Simulation summary

Sr2ZnGe2O7 melilite(101) surface was studied in band alignment in G0W0 (on r2SCAN's bands), where its IP (G0W0, most stable surface) equals 7.99 eV and its E_vac − E_CBM (G_0W_0) equals 1.91 eV.